[r2SCAN] Co3GaGe2 [P6/mmm]: bulk resistivity times mean free path along the axis where the product is largest = 39.8 ×10⁻¹⁶ Ω m²
[r2SCAN] CrGe2In3La3 [P-62m]: bulk resistivity times mean free path along the axis where the product is largest = 57.3 ×10⁻¹⁶ Ω m²
[r2SCAN] B3CrMo [Cmcm]: bulk resistivity times mean free path along the axis where the product is largest = 32.2 ×10⁻¹⁶ Ω m²
[r2SCAN] Ti4TaNi5Sn5 [R3m]: bulk resistivity times mean free path along the axis where the product is largest = 79.3 ×10⁻¹⁶ Ω m²
[r2SCAN] Hf5N4 [R-3m]: bulk resistivity times mean free path along the axis where the product is largest = 15.9 ×10⁻¹⁶ Ω m²
[r2SCAN] MnNi6V [P4/mmm]: bulk resistivity times mean free path along the axis where the product is largest = 23.8 ×10⁻¹⁶ Ω m², spin polarization of the current = 15 %
[r2SCAN] MgHf3P4 [P2/c]: bulk resistivity times mean free path along the axis where the product is largest = 24.6 ×10⁻¹⁶ Ω m²
[r2SCAN] CaRh2Zn3 [P6/mmm]: bulk resistivity times mean free path along the axis where the product is largest = 28.1 ×10⁻¹⁶ Ω m²
[r2SCAN] CoFe3 [P4/nmm]: bulk resistivity times mean free path along the axis where the product is largest = 12.3 ×10⁻¹⁶ Ω m², spin polarization of the current = 72 %
[r2SCAN] Al5Ba2In3 [P-4m2]: bulk resistivity times mean free path along the axis where the product is largest = 131 ×10⁻¹⁶ Ω m²
[r2SCAN] Au3Ca2CuZn4 [P-4m2]: bulk resistivity times mean free path along the axis where the product is largest = 20.6 ×10⁻¹⁶ Ω m²
[r2SCAN] AgIn4Mg5 [P4/mmm]: bulk resistivity times mean free path along the axis where the product is largest = 11.5 ×10⁻¹⁶ Ω m²
[r2SCAN] LiRhP [P4/nmm]: bulk resistivity times mean free path along the axis where the product is largest = 39.8 ×10⁻¹⁶ Ω m²
[r2SCAN+rVV10] La2NiBi [Pnma]: bulk resistivity times mean free path along the axis where the product is largest = 398 ×10⁻¹⁶ Ω m²
[r2SCAN] Al2AuNi3Zr2 [P3m1]: bulk resistivity times mean free path along the axis where the product is largest = 78.7 ×10⁻¹⁶ Ω m²
[r2SCAN] In4Rh5Zr [P4/mmm]: bulk resistivity times mean free path along the axis where the product is largest = 43.2 ×10⁻¹⁶ Ω m²
[r2SCAN] CoFe6 [C2/m]: bulk resistivity times mean free path along the axis where the product is largest = 11.2 ×10⁻¹⁶ Ω m², spin polarization of the current = 61 %
[r2SCAN] Ba2RhC2 [P-3m1]: bulk resistivity times mean free path along the axis where the product is largest = 28.8 ×10⁻¹⁶ Ω m²
[r2SCAN] CaLa3Co [C2/m]: bulk resistivity times mean free path along the axis where the product is largest = 39.9 ×10⁻¹⁶ Ω m², spin polarization of the current = -29 %
[r2SCAN] La5Sn5Zn2 [C2/m]: bulk resistivity times mean free path along the axis where the product is largest = 47.3 ×10⁻¹⁶ Ω m²
[r2SCAN] Ag3Ba4Zn [Pmm2]: bulk resistivity times mean free path along the axis where the product is largest = 44.4 ×10⁻¹⁶ Ω m²
[r2SCAN] CuHfLa [P4/nmm]: bulk resistivity times mean free path along the axis where the product is largest = 36.5 ×10⁻¹⁶ Ω m²
[r2SCAN] C3Ga3Mo4Ti2 [C2/c]: bulk resistivity times mean free path along the axis where the product is largest = 32.8 ×10⁻¹⁶ Ω m²
[r2SCAN+rVV10] Ba5I4Sn [I4/m]: bulk resistivity times mean free path along the axis where the product is largest = 39.6 ×10⁻¹⁶ Ω m²